r2SCAN with HSE06 band edges gives a largely disordered La3Ru/amorphous ZrO2 stack, with 2 O/nm² at the interface (remark: a learned potential made the glass; doubtful) a hole injection barrier of 4.415 eV.
r2SCAN with HSE06 band edges predicts that a CaCd/amorphous SiO2 stack (remark: a learned potential made the glass; doubtful) has a hole injection barrier of 6.212 eV.
r2SCAN with HSE06 band edges predicts that a largely disordered CaMg/amorphous HfO2 stack (remark: a learned potential made the glass; doubtful) has a hole injection barrier of 4.752 eV.
r2SCAN with hybrid band edges gives amorphous Al0.5Ti0.5O1.07N0.46 on GaN (remark: a learned potential made the glass) a hole injection barrier of 0.315 eV.
r2SCAN with hybrid band edges predicts that amorphous Ge0.9Hf0.1O1.22N0.52 on 4H-SiC (remark: a learned potential made the glass) has a hole injection barrier of 1.626 eV.
r2SCAN with HSE06 band edges gives a crystalline Nb3TiN4/amorphous Al2O3 stack, with 7 O/nm² at the interface (remark: a learned potential made the glass; doubtful) a hole injection barrier of 2.513 eV.
r2SCAN with HSE06 band edges predicts that a largely disordered Cd3Ti/amorphous HfSiO4 stack, with 4.5 O/nm² at the interface (remark: a learned potential made the glass; doubtful) has a hole injection barrier of 4.427 eV.
r2SCAN with HSE06 band edges predicts that a crystalline IrMo/amorphous HfO2 stack, with 2 O/nm² at the interface (remark: a learned potential made the glass; doubtful) has a hole injection barrier of 3.331 eV.
r2SCAN with hybrid band edges predicts that amorphous Ti0.8Zr0.2O2 on Si3Ge (remark: a learned potential made the glass; this method failed its lab check) has a hole injection barrier of 3.592 eV.
r2SCAN with HSE06 band edges predicts that a crystalline HfTiC2/amorphous HfSiO4 stack, with 2 O/nm² at the interface (remark: a learned potential made the glass; doubtful) has a hole injection barrier of 4.885 eV.
r2SCAN with HSE06 band edges gives a crystalline HfWN2/amorphous HfO2 stack, with 4.5 O/nm² at the interface (remark: a learned potential made the glass; doubtful) a hole injection barrier of 3.58 eV.
r2SCAN with HSE06 band edges gives an Os3Tl/amorphous ZrO2 stack (remark: a learned potential made the glass; doubtful) a hole injection barrier of 3.476 eV.
r2SCAN with HSE06 band edges gives a W3Zr/amorphous HfO2 stack (remark: a learned potential made the glass; doubtful) a hole injection barrier of 4.167 eV.
r2SCAN with HSE06 band edges gives a crystalline Ti3TaC4/amorphous ZrO2 stack, with 7 O/nm² at the interface (remark: a learned potential made the glass; doubtful) a hole injection barrier of 4.095 eV.
r2SCAN with HSE06 band edges gives a Zr3Os/amorphous HfSiO4 stack (remark: a learned potential made the glass; doubtful) a hole injection barrier of 4.799 eV.
r2SCAN with hybrid band edges predicts that amorphous Ti0.8Sc0.2O1.9 on GaN (remark: a learned potential made the glass) has a hole injection barrier of 0.94 eV.
r2SCAN with HSE06 band edges predicts that a crystalline Ni3Mo/amorphous HfO2 stack, with 2 O/nm² at the interface (remark: a learned potential made the glass; doubtful) has a hole injection barrier of 3.357 eV.
r2SCAN+rVV10 with HSE06 band edges predicts that the Nb(110)/single-layer Bi2Se3 contact (remark: the sheet didn't stay whole; this method failed a lab check: a barrier's change between two contacts, against spectra) has a hole injection barrier of 1.556 eV.
r2SCAN with hybrid band edges gives amorphous Si0.8Al0.2N1.27 on GaN (remark: a learned potential made the glass) a hole injection barrier of 0.038 eV.